Ca3Ga2Si2 (C2/m, monoclinic) by r2SCAN meta-GGA => minimum gallium–silicon bond distance d_min 2.44 Å, minimum calcium–silicon bond distance d_min 3.01 Å, minimum calcium–gallium bond distance d_min 3.06 Å
ordered Zn0.5Cd0.5SnO3 (R3, rhombohedral) by DFT (PBEsol) => volume 12 Å^3/atom